Simulation summary

Calculations on an ordered CdSe0.25S0.75(110) slab in No. 31 with r2SCAN+rVV10 yield a surface energy σ of 0.52 J/m^2.
Calculations on a Sc2MgGa2(100) slab in No. 127 (half a layer of Mg termination above Ga) with DFT-r2SCAN yield a surface energy σ of 1.44 J/m^2.
With DFT-r2SCAN, we obtain for the (10-10) surface of YbHgSn in P63mc (ending in HgSn over 2 Yb) a surface energy σ of 0.96 J/m^2.
With r2SCAN+rVV10, we obtain for a Sc3SbTe3(110) slab in No. 221 a surface energy σ of 0.69 J/m^2.
With r2SCAN+rVV10, we obtain for an AgMgGaSe3(010) slab in No. 8 (AgMgGaSe3 termination above AgMgGaSe3) a surface energy σ of 0.46 J/m^2.
With DFT-r2SCAN, we obtain for the (10-10) surface of 2H-BaMnO3 in P63/mmc a surface energy σ of 0.66 J/m^2.
With DFT-r2SCAN, we obtain for a SrLaSnSbO7(301) slab in No. 74 (remark: may be polar) a surface energy σ of 1.46 J/m^2.
Calculations on the (110) surface of Ti2Ni in I4/mmm (12.6 Å film) with DFT-PBEsol yield a surface energy σ of 2.20 J/m^2.
With r2SCAN+rVV10, we obtain for a Cs2TiS3(112) slab in No. 63 a surface energy σ of 0.33 J/m^2.
Calculations on a C2H2F3KO4S(101) slab in No. 14 (F (out of KHSF) termination above C (out of COF), half a layer of F, OF (out of COF), H, C, 2 O, O, KHSF, KHS (out of KHSF) and O) with r2SCAN+rVV10 yield a surface energy σ of 0.16 J/m^2.
Calculations on a Ba2Ni5Ge4(001) slab in No. 12 (spin polarisation off) with DFT-r2SCAN yield a surface energy σ of 0.52 J/m^2.
Calculations on the (001) surface of MgFeRhO4 in Imma with r2SCAN+U yield a surface energy σ of 1.68 J/m^2.
With r2SCAN+rVV10, we obtain for a LiScAu(010) slab in No. 63 a surface energy σ of 1.13 J/m^2.
With DFT-r2SCAN, we obtain for a Cu5Zn3FeS9(2-1-12) slab in No. 157 a surface energy σ of 0.58 J/m^2.
With DFT-r2SCAN, we obtain for a Mg2TaN3(110) slab in No. 36 (N termination above MgTaN) a surface energy σ of 2.24 J/m^2.
Calculations on a Th3Bi2N2(40-1) slab in No. 12 with DFT-r2SCAN yield a surface energy σ of 0.70 J/m^2.